Computed values

Q: What does r2SCAN, of the electrons alone, at long wavelengths give for Cs3GaWO6 in P2?
A: The optical index n is 1.673 and the birefringence is 0.025.

Task: estimate the PET-OMat-S (machine-learned potential) result for rhombohedral MoVTiC2 in R3m.
Answer: wavenumber of the lowest-lying optical phonon at the Brillouin zone centre (negative if imaginary) 144.3 cm-1

Q: What does PBEsol+DMFT at 600 K give for tetragonal CoSbO4 in I41md (double counting: following, kelvin: 600)?
A: The magnetic-ion character at the poorer band edge in DMFT, set to 0 if gapless or if a wide band determines the gap is 0.0 % and the mean long-time local moment on cobalt in dynamical mean-field theory is 3.7 μB.

Task: estimate the PBEsol result for anatase TiO2 in I41/amd (at 5 GPa).
Answer: effective mass of electrons 0.54 m0
Experimentally, TiO2 (anatase, I41/amd) at ambient pressure has an electron mass of 1 m_e (smallest effective mass, slightly oxygen-deficient).